First-principles data

CrFe3 (Immm) | r²SCAN | Cr magnetic moment -2.09 μ_B
Ga5AlSn (P4/mmm) | r²SCAN | electronic DOS at the Fermi energy 0.38 per eV per atom